{"formula": "α-WCl6", "xc": "HSE06+D3", "lowest optical phonon at the zone centre (negative if imaginary) [cm⁻¹]": 51.16}
{"formula": "V3PtN", "sg": "Pm-3m, #221", "xc": "BEEF-vdW", "lowest optical phonon at the zone centre (negative if imaginary) [cm⁻¹]": 145.0}
{"formula": "CoAuSn2", "sg": "P-3m1, #164", "xc": "PBEsol", "lowest optical phonon at the zone centre (negative if imaginary) [cm⁻¹]": 99.99}
{"formula": "Nb", "sg": "Fddd, #70", "case": "6 GPa", "xc": "GFN1-xTB (tight binding)", "lowest optical phonon at the zone centre (negative if imaginary) [cm⁻¹]": 45.82}
{"formula": "MgHg2S3", "sg": "P3m1, #156", "xc": "PBEsol", "lowest optical phonon at the zone centre (negative if imaginary) [cm⁻¹]": 19.12}
{"formula": "Ni5In", "sg": "Cmmm, #65", "xc": "r2SCAN", "lowest optical phonon at the zone centre (negative if imaginary) [cm⁻¹]": 130.8}
{"formula": "Ga7AlS8", "sg": "P3m1, #156", "case": "+1% strain along the [11-20] axis, no transverse cell relaxation", "xc": "r2SCAN+D3(BJ)", "lowest optical phonon at the zone centre (negative if imaginary) [cm⁻¹]": 15.05}
{"formula": "SrLiZn", "sg": "P4/nmm", "case": "on the lattice of SrMgZn", "xc": "HSE06", "lowest optical phonon at the zone centre (negative if imaginary) [cm⁻¹]": 61.02}
{"formula": "Ga5P4Sb", "sg": "Cm, #8", "case": "constrained to the Ga5As4Sb lattice", "xc": "PBEsol", "lowest optical phonon at the zone centre (negative if imaginary) [cm⁻¹]": 61.64}
{"formula": "AlZn3", "sg": "R-3m, #166", "xc": "PET-OMat-S (machine-learned potential)", "remark": "doubtful: the cells may differ in a second way, such as a distortion that only some of them made, so their differences needn't come from the stated change", "lowest optical phonon at the zone centre (negative if imaginary) [cm⁻¹]": 95.49}
{"formula": "Cs3KH4O4", "sg": "P1, #1", "xc": "PBEsol", "lowest optical phonon at the zone centre (negative if imaginary) [cm⁻¹]": 46.32, "mean electronic relative permittivity": 2.978, "long-wavelength refractive index (mean over directions)": 1.726}
{"formula": "NbIrCuAl", "sg": "F-43m, #216", "xc": "r2SCAN", "lowest optical phonon at the zone centre (negative if imaginary) [cm⁻¹]": 97.68}
{"formula": "KNa2BiBr6", "sg": "R3, #146", "case": "(0001)-plane biaxial strain: +0.8%", "xc": "PBEsol", "lowest optical phonon at the zone centre (negative if imaginary) [cm⁻¹]": 40.82}
{"formula": "SiGe", "sg": "P63mc", "case": "+1% biaxial strain in the (10-10) plane, other dimensions held", "xc": "GFN1-xTB (tight binding)", "lowest optical phonon at the zone centre (negative if imaginary) [cm⁻¹]": 54.31}
{"formula": "HfRuRhGa", "sg": "F-43m, #216", "xc": "HISS", "lowest optical phonon at the zone centre (negative if imaginary) [cm⁻¹]": 183.4}
{"formula": "La2SbSe", "sg": "P4/mmm, #123", "xc": "LDA", "lowest optical phonon at the zone centre (negative if imaginary) [cm⁻¹]": 64.84}